Ba2CaPoO6 (space group R-3)
functional: r²SCANh
unit cell volume (hexagonal axes, Z = 3): 470.7 Å³

PtCoCu2Al6 (space group P3m1)
functional: EAM (force field)
unit cell volume: 158.3 Å³
number of atoms in the cell: 10

Pt2NiTe6 (space group P-31m)
functional: r2SCAN
cell volume: 225.3 Å³
number of atoms in the cell: 9
volume per atom: 25.03 Å³

TiCuSi2 (space group P4/nmm)
functional: r2SCAN
unit cell volume: 108.7 Å³
number of formula units Z: 2

GaN (space group P63/mmc)
functional: PBE
unit cell volume: 40.00 Å³
number of atoms in the cell: 4

Ca3Hf2O7 (space group Cmc21)
functional: HSE06
conventional cell volume: 639.8 Å³
number of atoms in the cell: 48
volume per atom: 13.33 Å³

GaAl3P3Sb (space group Amm2)
functional: PBEsol
volume of the conventional unit cell (16 atoms): 357.6 Å³
volume per atom: 22.35 Å³

LiNbS3 (space group R3c)
functional: PBEsol
conventional cell volume (hexagonal axes, 30 atoms): 560.6 Å³

MgY2HfO6 (space group R3)
functional: r2SCAN
cell volume V (hexagonal axes, 30 atoms): 378.2 Å³

UBN (space group Cmcm)
functional: r2SCAN
cell volume V: 142.9 Å³
number of atoms in the cell: 12

tetragonal tin(II) oxide
functional: r²SCAN+rVV10
unit cell volume: 68.64 Å³
number of formula units Z: 2

Ge5S4Se (space group I4/mmm)
functional: rSCAN
unit-cell volume: 407.0 Å³
number of formula units Z: 2

SrCdTl (space group Pnma)
functional: r2SCAN
cell volume V (Z = 4): 357.4 Å³
volume per atom: 29.78 Å³

PdAu2O4 (space group I41/a)
functional: r²SCAN+rVV10
volume of the conventional unit cell: 431.8 Å³
number of atoms in the cell: 28

CuZn2Ge (space group Pmm2)
functional: HSE06
unit cell volume (4 atoms): 60.82 Å³

WMo2 (space group Fmmm)
functional: PBEsol
volume of the conventional unit cell (12 atoms): 185.8 Å³

cesium hydroselenide (CsSeH) (space group R3m)
functional: HSE06+D3
conventional cell volume (hexagonal axes, 9 atoms): 281.4 Å³
volume per atom: 31.27 Å³

Sn4SSe3 (space group Pmmm)
functional: PBEsol
cell volume V: 205.2 Å³
number of atoms in the cell: 8

B2 IrAl
functional: HSE06
conventional cell volume: 26.54 Å³
number of formula units Z: 1
volume per atom: 13.27 Å³

ScIr2B2 (space group Fddd)
functional: r2SCAN
unit-cell volume (Z = 8): 551.6 Å³
volume per atom: 13.79 Å³

Bi2MgSnO6 (space group R3)
functional: r²SCANh
unit cell volume (hexagonal axes): 398.7 Å³
number of formula units Z: 3
volume per atom: 13.29 Å³

CaGeN2 (space group I-42d)
functional: LDA
unit-cell volume (Z = 4): 201.6 Å³

LaTeCl (space group Pnma)
functional: r²SCAN+rVV10
unit cell volume (12 atoms): 338.9 Å³

InAlTe2 (space group R-3m)
functional: PBEsol
cell volume V (hexagonal axes, 12 atoms): 328.0 Å³

PtNi3Si2 (space group P-6m2)
functional: PBEsol
unit cell volume: 70.78 Å³
number of atoms in the cell: 6
volume per atom: 11.80 Å³

simple cubic elemental antimony
functional: PBE+D3(BJ)
volume of the unit cell: 28.68 Å³
number of atoms in the cell: 1

CaHCl (space group P-6m2)
functional: r2SCAN
cell volume V (Z = 1): 51.18 Å³

InAl2B2As5 (space group Cm)
functional: HSE06
volume of the unit cell (20 atoms): 394.0 Å³
volume per atom: 19.70 Å³

Hg2Zn5S4Se3 (space group R3m)
functional: r2SCAN
cell volume V (hexagonal axes, Z = 3): 951.9 Å³

SnGeSe3 (space group P-31m)
functional: LDA
volume of the conventional unit cell (10 atoms): 242.3 Å³

LiSr2Ca2GaAs4 (space group Cm)
functional: PBE
conventional cell volume: 528.2 Å³
number of atoms in the cell: 20

Ru2Rh (space group Cmcm)
functional: r2SCAN
unit-cell volume (Z = 4): 163.2 Å³